Within a learned potential, Mn9Pd10Pb in #123 (pair: Mn Pb) is found to have a lowest antisite-pair formation energy from a machine-learning interatomic potential of 0.09 eV and an energy above this structure of the most favorable alternative small-cell ordering from a machine-learned interatomic potential of 1 meV/atom.